SevenNet-l3i5 (machine-learned potential) gives SnGe3Si8 (space group P3m1, trigonal) a cell volume V (12 atoms) of 267.4 Å³.

rigid-ion Morse (force field) predicts that Al2SiO5 (space group Cmcm, orthorhombic) (remark: doubtful: it relaxed to a cell whose proportions differ from the given one's by over 8%) has a cell volume V of 302.1 Å³ and a number of formula units Z of 4.

mBEEF gives Al4BiAsSb2 (space group R3m, rhombohedral) a volume of the unit cell (hexagonal axes, Z = 3) of 679.9 Å³ and a volume per atom of 28.33 Å³.

MS1 predicts that AgGaSiSe4 (space group I-4, tetragonal) has a cell volume V (14 atoms) of 351.7 Å³.

PET-OMAD-S (machine-learned potential) predicts that Zr2Si3C3Sn2 (space group P3m1, trigonal) has a volume of the conventional unit cell of 161.0 Å³, a number of atoms in the cell of 10 and a volume per atom of 16.10 Å³.

rVV10 predicts that Mo2STe3 (space group P3m1, trigonal) has a conventional cell volume of 146.5 Å³ and a number of atoms in the cell of 6.

optPBE-vdW predicts that TaMo5 (space group Cmmm, orthorhombic) has a unit cell volume of 195.2 Å³ and a number of formula units Z of 2.

GGA-PBEsol predicts that Fe2P2O7 (space group P2_1/c, monoclinic) has a conventional cell volume of 238.2 Å³, a number of formula units Z of 2 and a volume per atom of 10.83 Å³.

LAK gives wurtzite InP (space group P6_3mc, hexagonal) a unit-cell volume of 106.9 Å³ and a number of formula units Z of 2.

r2SCAN meta-GGA gives Li2MgCl4 (space group Fd-3m, cubic) a unit-cell volume (Z = 8) of 1147 Å³.

PET-OMat-S (machine-learned potential) gives CoPtNi2 (space group C2/m, monoclinic) a volume of the conventional unit cell (8 atoms) of 97.41 Å³.

rMS-RPBEl predicts that Ru2NiGeSi2 (space group P4/mmm, tetragonal) has a volume of the unit cell (Z = 1) of 74.40 Å³ and a volume per atom of 12.40 Å³.

r2SCAN meta-GGA gives ScMgPtCu (space group F-43m, cubic) a conventional cell volume of 261.3 Å³ and a number of formula units Z of 4.

SevenNet-0 (machine-learned potential) gives Ba3As5PN8O6 (space group P1, triclinic) a volume of the conventional unit cell (23 atoms) of 353.1 Å³ and a volume per atom of 15.35 Å³.

r2SCAN meta-GGA gives Ag2SiSeTe2 (space group Cmc21) a cell volume V (24 atoms) of 682.0 Å³.

revPBE gives rhombohedral Bi2Se3 (space group R-3m, rhombohedral) (remark: it relaxed far from the starting structure) a volume of the unit cell (hexagonal axes) of 598.8 Å³, a number of formula units Z of 3 and a volume per atom of 39.92 Å³.

r2SCAN meta-GGA predicts that MgCo7Si16 (space group Fm-3m, cubic) has a volume of the conventional unit cell (96 atoms) of 1261 Å³.

HSE03 predicts that Ca4Cu8SnGeAs6 (space group I-42m) has a conventional cell volume of 730.6 Å³, a number of formula units Z of 2 and a volume per atom of 18.27 Å³.

r2SCAN meta-GGA gives TiMo3 (space group Fm-3m, cubic) a volume of the unit cell of 248.9 Å³, a number of formula units Z of 4 and a volume per atom of 15.56 Å³.

MACE-MPA-0 (machine-learned potential) gives KInSTe (space group Cc, monoclinic) a unit-cell volume (16 atoms) of 575.3 Å³.

r²SCAN+rVV10 predicts that RbMn2AlO6 (space group P1) has a unit cell volume of 139.1 Å³ and a number of atoms in the cell of 10.

r2SCAN meta-GGA predicts that Hf2Ni3CuGa2 (space group P3m1, trigonal) has a unit cell volume of 114.1 Å³ and a number of formula units Z of 1.

GGA-PBE predicts that Ti2B2C (space group P63/mmc) has a volume of the unit cell of 92.30 Å³ and a number of formula units Z of 2.

GGA-PBEsol predicts that MgPt4Ni3Pd (space group Fmm2) has a unit cell volume (36 atoms) of 486.2 Å³ and a volume per atom of 13.50 Å³.

PET-OMat-S (machine-learned potential) gives Mg4Nb4Fe3RuNi4 (space group P-43m) a volume of the unit cell (16 atoms) of 228.5 Å³ and a volume per atom of 14.28 Å³.

r2SCAN meta-GGA gives Ca2RuO4 (space group Cmce, orthorhombic) a unit cell volume of 350.0 Å³ and a number of atoms in the cell of 28.

r²SCAN+D3(BJ) gives AgGaP2SeS5 (space group P1, triclinic) a cell volume (Z = 1) of 208.0 Å³.

r2SCAN meta-GGA predicts that Ti12IrIn3 (space group P4/mmm, tetragonal) has a unit cell volume (Z = 1) of 286.9 Å³.

Stillinger-Weber (force field) gives CdTe a unit-cell volume (8 atoms) of 275.4 Å³ and a volume per atom of 34.43 Å³.

r2SCAN meta-GGA gives V6CuAg3 (space group Amm2) a unit cell volume of 285.8 Å³, a number of formula units Z of 2 and a volume per atom of 14.29 Å³.

GGA-PBEsol gives VWP2 (space group P6_3/mmc, hexagonal) a unit cell volume (Z = 2) of 108.6 Å³.

PET-MAD-S 1.6 (machine-learned potential) gives CaMg2S3 (space group Immm, orthorhombic) a unit cell volume of 233.9 Å³ and a number of formula units Z of 2.